Computed values

* tetragonal InCu<sub>5</sub>Ca (I-4m2, #119): r2SCAN meta-GGA imaginary part of the interband dielectric function at 0.5 eV 107, imaginary part of the interband dielectric function at 0.75 eV 60, imaginary part of the interband dielectric function at 1 eV 37, imaginary part of the interband dielectric function at 1.25 eV 36, imaginary part of the interband dielectric function at 1.5 eV 22, imaginary part of the interband dielectric function at 2 eV 8.6
* tetragonal Al<sub>2</sub>GaSc<sub>2</sub>N<sub>5</sub> (I-4m2, #119): TM m<sub>e</sub>* 0.44 mₑ
* monoclinic Zn<sub>2</sub>MgSe<sub>3</sub> (Cc, #9): r2SCAN meta-GGA (remark: signs depend on the cell's orientation) Pockels coefficient r<sub>33</sub> 2.23 pm/V, Pockels coefficient r<sub>62</sub> 1.50 pm/V, Pockels coefficient r<sub>11</sub> -1.47 pm/V, Pockels coefficient r<sub>21</sub> 1.46 pm/V, Pockels coefficient r<sub>42</sub> -1.09 pm/V, Pockels coefficient r<sub>23</sub> -1.06 pm/V
* triclinic BaSi<sub>7</sub>P<sub>10</sub> (P1, #1): r2SCAN meta-GGA electron polaron coupling constant α 0.455, electron polaron binding energy E<sub>p</sub> 11 meV, polaron-renormalized electron effective mass 0.40 mₑ, effective LO phonon energy ħω_LO 24 meV
* wurtzite AlAs (P6<sub>3</sub>mc, #186): r2SCAN meta-GGA nearest-neighbour Al–As distance 2.46 Å
* triclinic VAgP<sub>2</sub>S<sub>6</sub> (P1, #1): DFT (HSE06) HSE06 starting-point band gap for G0W0 1.72 eV
* tetragonal HfP<sub>2</sub> (I4/mcm, #140): r2SCAN meta-GGA resistivity–mean free path product along the worst axis 39.7 ×10⁻¹⁶ Ω m²
* cubic MgAu(110) on an orthorhombic Zn<sub>2</sub>SnO<sub>4</sub>(001) [spinel (100)] substrate: r²SCAN+rVV10 (remark: this method failed a lab check: work of separation) interfacial work of separation 1.99 J m-2